Crystal, Space group, Method, Result
tetragonal silver palladium fluoride Ag2PdF4, "I4/mmm, #139", r2SCAN meta-GGA, vibrational entropy (50 K) 45.5 J/(mol K); vibrational entropy (100 K) 103.6 J/(mol K); vibrational entropy (200 K) 190.4 J/(mol K); vibrational entropy (298 K) 249.9 J/(mol K); vibrational entropy (600 K) 364.7 J/(mol K); vibrational entropy (1000 K) 452.2 J/(mol K)
tetragonal Ir-In compound IrIn6, "P4/mmm, #123", r2SCAN meta-GGA, energy above hull 84 meV/atom; cohesive energy 3.16 eV/atom; states at Fermi level 0.42 per eV per atom; unenhanced Sommerfeld coefficient 7.00 mJ/(mol K²); density 8.68 g/cm³; formation energy with spin-orbit coupling -0.079 eV/atom
V4AuSiC2, P-6m2, r2SCAN meta-GGA, energy above hull 83 meV/atom; cohesive energy 5.75 eV/atom; states at Fermi level 0.60 per eV per atom; unenhanced Sommerfeld coefficient 11.28 mJ/(mol K²); density 7.95 g/cm³; formation energy with spin-orbit coupling -0.509 eV/atom
BaCrAsO6, P312, r2SCAN+U, vibrational entropy (50 K) 16.2 J/(mol K); vibrational entropy (100 K) 49.5 J/(mol K); vibrational entropy (200 K) 114.3 J/(mol K); vibrational entropy (298 K) 171.9 J/(mol K); vibrational entropy (600 K) 303.3 J/(mol K); vibrational entropy (1000 K) 411.3 J/(mol K)
monoclinic Eu-Rh compound Eu5Rh2, "C2/c, #15", r2SCAN meta-GGA, energy above hull 0.0 meV/atom; cohesive energy 3.49 eV/atom; states at Fermi level 0.87 per eV per atom; unenhanced Sommerfeld coefficient 14.35 mJ/(mol K²); density 7.78 g/cm³
tetragonal Sr-Ag-Ga compound SrAg4Ga2, "P4_2/mnm, #136", r2SCAN meta-GGA, energy above hull 43 meV/atom; cohesive energy 2.92 eV/atom; states at Fermi level 0.36 per eV per atom; unenhanced Sommerfeld coefficient 6.02 mJ/(mol K²); density 7.77 g/cm³
cubic chromium germanide CrGe, "P2_13, #198", PBEsol+DMFT, electronic heat capacity coefficient γ 19.934 mJ/(mol K²)
orthorhombic yttrium gallium selenide Y4GaSe3, "Cmmm, #65", r2SCAN meta-GGA, energy above hull 16 meV/atom; cohesive energy 5.11 eV/atom; states at Fermi level 0.36 per eV per atom; unenhanced Sommerfeld coefficient 6.88 mJ/(mol K²); density 5.59 g/cm³
Y4C, P-3m1, r2SCAN meta-GGA, energy above hull 86 meV/atom; cohesive energy 4.98 eV/atom; states at Fermi level 0.67 per eV per atom; unenhanced Sommerfeld coefficient 7.85 mJ/(mol K²); density 4.40 g/cm³
monoclinic Ru-Rh-Co compound RuRhCo4, "C2/m, #12", PBEsol+DMFT, electronic heat capacity coefficient γ 135.66 mJ/(mol K²)
cubic Y-Rh-Pt-Zn compound YRhPtZn, "F-43m, #216", PBEsol+DMFT, electronic heat capacity coefficient γ 6.584 mJ/(mol K²)
trigonal manganese chromium telluride Mn3Cr2Te8, "P-3m1, #164", r2SCAN+rVV10, energy above hull 10 meV/atom; cohesive energy 3.36 eV/atom; states at Fermi level 0.39 per eV per atom; unenhanced Sommerfeld coefficient 12.0 mJ/(mol K²); density 6.31 g/cm³; formation energy with spin-orbit coupling -0.445 eV/atom